When the (100) Rh6Pb4O19 surface (I23) is calculated with r²SCAN, the workfunction is 5.59 eV.